[r2SCAN+U] RbMnCl3 in Pm-3m: unit cell volume (Z = 1) = 130.4 Å³